Calculated properties

We ran DFT-LDA on AlPGeS [P3m1] and found that its stiffness matrix element C13 is 14.46 GPa, its stiffness matrix element C33 is 26.27 GPa, its stiffness matrix element C44 is 9.41 GPa and its Poisson's ratio from the Hill-averaged bulk and shear moduli is 0.241. We ran GGA-PBEsol on Cs2AuBr [R-3m] and found that its frequency of the lowest Γ-point optical mode (negative values denote imaginary frequencies) is 42.67 cm⁻¹, its average electronic part of the relative permittivity is 3.208, its orientationally averaged refractive index in the long-wavelength limit is 1.791 and its n_e − n_o is -0.015. When the CaNiTeO6(0001) surface [P312] (against: GaAs) is calculated with HSE06, as a correction to r2SCAN+U, the surface ionization potential from the HSE06 hybrid functional is 5.90 eV and the surface electron affinity χ calculated with HSE06 is 2.72 eV. We ran r²SCAN on RaBPO5 [P3_221] and found that its average partial charge on radium by Bader partitioning is 1.74 e, its average partial charge on boron by Bader partitioning is 2.45 e, its average partial charge on phosphorus by Bader partitioning is 3.87 e and its average partial charge on oxygen by Bader partitioning is -1.61 e. When V3N2 [R-3c] is calculated with r²SCAN, the superconducting gap variation over the Fermi surface (r2SCAN) is 26 %, the ξ_clean (r²SCAN) is 19 nm, the λ_L (clean limit, r2SCAN) is 76 nm, the λ⟨ω²⟩ (r2SCAN) is 1164 meV², the logarithmic average phonon frequency ω_log in r2SCAN is 32.0 meV and the depairing current density J_d of the defect-free crystal is 93.38 MA/cm². We ran r2SCAN+D3(BJ) on TeSe2 [C2/m] (ε_[001] = -1%, uniaxial) and found that its cell volume per atom is 28.3 Å3/atom. When Ba2Ag15Ga2 [R-3m] is calculated with r²SCAN, the cell volume per atom is 20.6 Å3/atom. We ran r²SCAN on Ca3Zn3Ga2 [Cmcm] and found that its ħω_p is 3.55 eV, its rms electron group velocity at E_F is 4.48 ×10⁵ m/s, its product of resistivity and mean free path is 19.3 ×10⁻¹⁶ Ω m², its plasma frequency along the direction where it is lowest is 2.51 eV, its largest principal value of ω_p is 4.22 eV and its resistivity–mean free path product along the best axis is 13.4 ×10⁻¹⁶ Ω m².